{"formula": "Ir3Rh3Y2B4", "sg": "P2/m", "xc": "r2SCAN meta-GGA", "Y 4d PDOS per atom integrated over occupied states": 2.0, "occupied Y 4d band centre relative to EF [eV]": -3.09, "Rh 4d PDOS per atom integrated over occupied states": 8.2, "occupied Rh 4d band centre relative to EF [eV]": -3.30, "Ir 5d PDOS per atom integrated over occupied states": 7.8, "occupied Ir 5d band centre relative to EF [eV]": -3.72}
{"formula": "Zn2Ru3Nb2", "sg": "C2/m", "xc": "r2SCAN meta-GGA", "Nb 4d PDOS per atom integrated over occupied states": 4.2, "occupied Nb 4d band centre relative to EF [eV]": -3.08, "Ru 4d PDOS per atom integrated over occupied states": 7.4, "occupied Ru 4d band centre relative to EF [eV]": -2.66, "Zn 3d PDOS per atom integrated over occupied states": 9.9, "occupied Zn 3d band centre relative to EF [eV]": -7.33}
{"formula": "Pt12VZr3", "sg": "P4/mmm", "xc": "r2SCAN meta-GGA", "Zr 4d PDOS per atom integrated over occupied states": 2.9, "occupied Zr 4d band centre relative to EF [eV]": -4.02, "V 3d PDOS per atom integrated over occupied states": 3.7, "occupied V 3d band centre relative to EF [eV]": -2.14, "Pt 5d PDOS per atom integrated over occupied states": 9.0, "occupied Pt 5d band centre relative to EF [eV]": -3.79}
{"formula": "In4Mg2Ca3", "sg": "C2/m", "xc": "r2SCAN meta-GGA", "In 5s PDOS per atom integrated over occupied states": 1.4, "occupied In 5s band centre relative to EF [eV]": -5.73, "In 5p PDOS per atom integrated over occupied states": 3.0, "occupied In 5p band centre relative to EF [eV]": -2.11}
{"formula": "AlTmGe", "sg": "Cmcm", "xc": "r2SCAN meta-GGA", "Ge 4p PDOS per atom integrated over occupied states": 3.0, "occupied Ge 4p band centre relative to EF [eV]": -3.12}
{"formula": "Bi2Sc2BaS", "sg": "P4/mmm", "xc": "r2SCAN+rVV10", "Ba 5p PDOS per atom integrated over occupied states": 6.0, "occupied Ba 5p band centre relative to EF [eV]": -14.84, "Sc 3d PDOS per atom integrated over occupied states": 1.9, "occupied Sc 3d band centre relative to EF [eV]": -2.97, "Bi 6s PDOS per atom integrated over occupied states": 1.8, "occupied Bi 6s band centre relative to EF [eV]": -11.21}
{"formula": "Pt7Y3Ge2", "sg": "Cmmm", "xc": "r2SCAN meta-GGA", "Ge 4p PDOS per atom integrated over occupied states": 2.9, "occupied Ge 4p band centre relative to EF [eV]": -4.52}
{"formula": "ZnPtZrSc", "sg": "Pmmm", "xc": "r2SCAN meta-GGA", "Sc 3d PDOS per atom integrated over occupied states": 1.9, "occupied Sc 3d band centre relative to EF [eV]": -2.34, "Zr 4d PDOS per atom integrated over occupied states": 3.3, "occupied Zr 4d band centre relative to EF [eV]": -2.49, "Pt 5d PDOS per atom integrated over occupied states": 8.9, "occupied Pt 5d band centre relative to EF [eV]": -4.00}